Simulation summary

Formula, Symmetry, Method, Result
TaRu₃, Pm3̄m, GGA-PBE, unit-cell volume 59.32 Å³; number of atoms in the cell 4
Ba7SrAu3, P3m1, r²SCAN+rVV10, unit-cell volume 557.8 Å³; number of formula units Z 1
CsCl-type ThBi, -, GGA-PBEsol, cell volume (Z = 1) 58.69 Å³
Ba₆FeCoC₈, P1̄, r²SCAN, volume of the conventional unit cell 340.4 Å³; number of formula units Z 1